Calculated properties

Compound & Symmetry & Functional & Remark & Result \\
\hline
MnGa2S2O2 & C2 & LDA & not the ground state & volume of the unit cell (Z = 2) 226.2 Å³; volume per atom 16.16 Å³ \\
Na₃TaSe₄ & I4̄2m, no. 121 & PET-OMAD-S (machine-learned potential) & - & volume of the unit cell 509.2 Å³; number of atoms in the cell 16 \\
Fe₂TcO₅ & P3̄c1, no. 165 & r2SCAN+U & - & volume of the unit cell 503.0 Å³; number of atoms in the cell 48 \\
Nb₂CBi₂ & R3̄m, no. 166 & r2SCAN+rVV10 & - & volume of the unit cell (hexagonal axes, Z = 3) 312.0 Å³ \\
Ba4BiSb & I4mm & r2SCAN & - & volume of the unit cell (Z = 2) 533.4 Å³ \\
Zr₆AuIn & P4/mmm, no. 123 & r2SCAN & - & volume of the unit cell 172.6 Å³; number of formula units Z 1; volume per atom 21.57 Å³ \\
Ni2GaSi & P21/m & PBEsol & - & volume of the unit cell (Z = 2) 98.80 Å³ \\
D019 MoRh₃ & P6₃/mmc, no. 194 & LDA & - & volume of the unit cell (Z = 2) 109.1 Å³ \\
V₂O₅ & Cmcm, no. 63 & r2SCAN+U & - & volume of the unit cell 413.8 Å³; number of atoms in the cell 28 \\
Au₃Sb₂ & R3̄m, no. 166 & r2SCAN & - & volume of the unit cell (hexagonal axes) 336.6 Å³; number of atoms in the cell 15 \\
HgZn₂S₂Se & Cm, no. 8 & r2SCAN & - & volume of the unit cell (Z = 2) 270.6 Å³; volume per atom 22.55 Å³ \\
NiFe & Pm3̄m, no. 221 & PBEsol & - & volume of the unit cell (2 atoms) 22.05 Å³ \\
PbSeO₃ & R3m, no. 160 & r2SCAN+rVV10 & - & volume of the unit cell (hexagonal axes) 245.9 Å³; number of atoms in the cell 15 \\
Sn2Pb5Si & P3m1 & PET-OMat-S (machine-learned potential) & - & volume of the unit cell (8 atoms) 307.4 Å³ \\
CoNi₃Si₄ & Pm, no. 6 & GFN1-xTB (tight binding) & - & volume of the unit cell (8 atoms) 106.4 Å³; volume per atom 13.30 Å³ \\
Zr₂CN & P3̄m1, no. 164 & PBE & - & volume of the unit cell (12 atoms) 151.5 Å³ \\
Ac₂FeAlO₆ & R3̄, no. 148 & r2SCAN+U & - & volume of the unit cell (hexagonal axes, 30 atoms) 362.7 Å³ \\
In₂Al₃As₃P₂ & Imm2, no. 44 & PBEsol & - & volume of the unit cell 476.8 Å³; number of formula units Z 2; volume per atom 23.84 Å³ \\
L12 Pt₃Sn & - & PBEsol & - & volume of the unit cell 64.31 Å³; number of formula units Z 1 \\
Cu₂ZnSiSSe₃ & Cm, no. 8 & WC & - & volume of the unit cell (Z = 2) 320.3 Å³ \\
Cr₂SnGe & P3̄m1, no. 164 & r2SCAN & - & volume of the unit cell 1331 Å³; number of formula units Z 16 \\
Ti₄WCu₃ & P4/mmm, no. 123 & PET-OMat-S (machine-learned potential) & - & volume of the unit cell (8 atoms) 120.2 Å³ \\
Na₂TiO₃ & C2/c, no. 15 & HSE06 & - & volume of the unit cell 320.4 Å³; number of formula units Z 4; volume per atom 13.35 Å³ \\
ZrSnTe & P4/nmm & LDA & - & volume of the unit cell (Z = 2) 139.1 Å³ \\